DFT results

BaFeNiAs2 (I-4m2); r2SCAN (remark: metallic, and in good metals electrons carry most of the heat); Pugh ratio (K/G) 1.97; longitudinal elastic wave velocity (vl) 4.16 km/s; shear sound velocity 2.29 km/s; Debye-averaged speed of sound 2.55 km/s; Debye temperature TD 277 K; minimum lattice thermal conductivity κ_min 0.65 W/mK
Pb2AlNbO6 (Fm-3m), at the lattice parameters of Ba2AlNbO6; DSH; calculated band gap 4.60 eV
cubic yttrium sesquioxide, arsenic-for-yttrium substitution (As_Y), 8a position (0, 0, 0), optimal growth conditions for forming this defect; r²SCAN with HSE06 band edges; formation energy ΔEf with the Fermi level at the center of the bandgap 1.70 eV
Ag6Mo10O33 (P-1), S on O's site, site 2i at 0.04 0.62 0.63; HSE06; transition level ε(+2/0) measured from the VBM 0.74 eV; transition level ε(+2/0) measured down from the CBM 2.38 eV
Ta2WB2 (P4/mbm); PBEsol; formation energy -0.72 eV/atom
La6BiAs3P2 (C2/m); r²SCAN+rVV10; average net Bader charge per La atom 1.67 e; average net Bader charge per Bi atom -1.46 e; average net Bader charge per As atom -1.68 e; average net Bader charge per P atom -1.75 e
Ba2ZnSn (P21/m), (010) surface, 7.2 Å film; PBEsol (remark: doubtful: the gap is so narrow that the bands may be crossed or inverted); calculated min. direct gap 0.100 eV
zirconium(IV) silicate (I41/amd), zirconium self-interstitial (Zr_i); r²SCAN with HSE06 band edges; transition level ε(+4/+3) measured from the VBM 2.77 eV; transition level ε(+4/+3) measured down from the CBM 3.67 eV; transition level ε(+3/+2) measured from the VBM 3.67 eV; transition level ε(+3/+2) measured down from the CBM 2.77 eV; transition level ε(+2/+1) measured from the VBM 4.65 eV; transition level ε(+2/+1) measured down from the CBM 1.79 eV
rhenium oxide tetrafluoride (C2/c); r²SCAN+rVV10; paramagnetic Curie–Weiss temperature -1.1 K; vs experimental value: ReOF4 (phase not stated): Curie-Weiss temperature = -34 K (magnetic susceptibility)
IrSbSe (P21/c); HSE06; calculated smallest direct gap 1.44 eV; calculated Eg (with SOC) 0.86 eV; calculated spin-orbit-corrected direct band-gap energy 1.32 eV
Mg2SnGeN4 (Pmn21); r2SCAN; Mg RMS displacement per axis at 0 K 0.049 Å; Sn RMS displacement per axis at 0 K 0.031 Å; Ge RMS displacement per axis at 0 K 0.033 Å; N RMS displacement per axis at 0 K 0.051 Å
La3MgAlS7 (P63), magnesium-on-aluminum antisite defect (Mg_Al); HSE06; transition level ε(+1/-1) measured from the VBM 0.60 eV; transition level ε(+1/-1) measured down from the CBM 2.77 eV
BaMgPb (Pnma); HSE06; calculated band gap 0.00 eV
TiMoN2 (Pmmn); r2SCAN; C11 643 GPa; C12 169 GPa; C13 185 GPa; C22 691 GPa; C23 155 GPa; C33 626 GPa
C3H10NO5P (P21/c); r²SCAN+rVV10; E_above_hull 162 meV/atom; cohesive energy 4.26 eV/atom; density 1.57 g/cc
chalcopyrite zinc silicon diarsenide (I-42d); PBEsol; volume 21.3 A^3/atom
CaF2(110) [Fm-3m] on RbSmO2(10-14) [R-3m]; r²SCAN+rVV10 with HSE06 band edges (remark: 4f levels left out); valence band lineup (CaF2 measured from RbSmO2) -3.31 eV; conduction band lineup (CaF2 measured from RbSmO2) 1.30 eV
SrY2Si2S8 (Cc); r2SCAN; yttrium 4d occupation number per atom 1.6; silicon 3p occupation number per atom 2.2; sulfur 3p occupation number per atom 4.8; barycentre of the filled part of the S 3p band referenced to the valence band edge Ev -2.11 eV
melilite-type Ba2MnGe2O7; r²SCAN+U; dNN(Ge–O) 1.73 Å; dNN(Mn–O) 2.05 Å; dNN(Ba–O) 2.71 Å
Ti3CoPt2 (P4/mmm); r²SCAN+SOC; spin magnetization 0.29 T
V4GeC2S (P-6m2); r2SCAN; worst-axis resistivity scaling figure of merit ρ0 × λ 15.3 ×10⁻¹⁶ Ω m²
Fe2Bi2O7 (C2/m); r2SCAN (remark: doubtful); volume 15.1 A^3/atom
Y5Ru4Pt (P4/mmm); r2SCAN; yttrium 4d occupation number per atom 2.0; band center ε_4d − EF of occupied Y states -1.93 eV; ruthenium 4d occupation number per atom 7.5; band center ε_4d − EF of occupied Ru states -1.44 eV; platinum 5d occupation number per atom 9.0; band center ε_5d − EF of occupied Pt states -3.29 eV
ordered Mg0.5Zn0.5S (P-4m2), under biaxial strain of +0.75% in the (001) plane; SevenNet-l3i5 (machine-learned potential); volume 21.8 A^3/atom
ZrCuSiAs (P4/nmm), (100) surface plane, outermost layer ZrCuSiAs, subsurface ZrCuSiAs; r2SCAN; Si surface-atom displacement along the outward normal, referenced to the slab center -0.12 Å; As surface-atom displacement along the outward normal, referenced to the slab center 0.22 Å; Zr surface-atom displacement along the outward normal, referenced to the slab center -0.21 Å; Cu surface-atom displacement along the outward normal, referenced to the slab center -0.17 Å
Ba2LaNbO6 (R-3), +1.6% biaxial strain in the (0001) plane; PBEsol; min. optical phonon freq. at Γ (imag. as negative) 65.40 1/cm; one-third of the trace of the high-frequency dielectric tensor 4.939; mean long-wavelength refractive index 2.222; double refraction (ne − no) -0.029
SrZrN2(10-14) [R-3m] covered by AlAs(110) [F-43m]; r²SCAN+rVV10; work per unit area to separate the interface into two free surfaces 0.980 J/m^2; shortest film–substrate distance 1.89 Å; interface dipole barrier 2.60 eV
Cs2LiRuC6N6 (Fm-3m); PBEsol+DMFT; largest long-lived d-shell local moment in the paramagnetic state 0.745 Bohr magnetons; instantaneous d-shell moment (maximum over sites) 1.522 Bohr magnetons
Na2Sr2US6 (C2/m); HSE06; calculated band gap 2.34 eV
Ni5AlAs2 (Immm); r2SCAN; reflectivity for light of wavelength 450 nm 44 %; reflectivity for light of wavelength 550 nm 54 %; reflectivity for light of wavelength 633 nm 63 %; reflectivity for light of wavelength 650 nm 63 %
ZrCo3B (Pm-3m); r2SCAN; average Bader volume of Zr 12.7 Å^3; average Bader volume of Co 12.5 Å^3; average Bader volume of B 7.5 Å^3
pyrite-type zinc disulfide, temperature: 300 K; r2SCAN; Λ_median of heat-carrying phonons 60 nm; median velocity of the phonons responsible for heat conduction 3.3 km/s; τ_median of heat-conducting phonons 12 ps